Calculated properties

- β-silicon nitride, (Mg_Si + B_Si) complex: PBE0 (remark: the host may rearrange around B_Si–Mg_Si(+1)) donor level (0/+1) above Ev 0.56 eV
- reidite (zirconium orthosilicate), Si_Zr defect: DD-RSH-CAM double acceptor level (-2/-1) above Ev 5.55 eV, double acceptor level (-2/-1) below Ec 1.76 eV
- Ga4As3P (P-43m), V_Ga defect: r2SCAN with HSE06 band edges triple acceptor level (-3/-2) above Ev 0.80 eV, triple acceptor level (-3/-2) below Ec 0.87 eV
- Sb2TeSe2 (R3m), V_Sb defect, site 3a at 0 0 0.21: DFT-HSE06 acceptor level (-1/0) above Ev 0.00 eV, acceptor level (-1/0) below Ec 0.64 eV, double acceptor level (-2/-1) above Ev 0.00 eV, double acceptor level (-2/-1) below Ec 0.64 eV, triple acceptor level (-3/-2) above Ev 0.01 eV, triple acceptor level (-3/-2) below Ec 0.63 eV